First-principles data

1. cubic Ir2P(100) contact on hexagonal WS2(0001): r2SCAN+rVV10 with HSE06 band edges (remark: this method failed a lab check: a barrier's change between two metals on one substrate) barrier height Φ_Bn 0.50 eV, barrier height Φ_Bp 1.01 eV
2. Lu3Si5/Si(111) interface, with segregated Te: r2SCAN with HSE06 band edges (remark: this method failed its lab check) barrier height Φ_Bn 0.12 eV, barrier height Φ_Bp 1.00 eV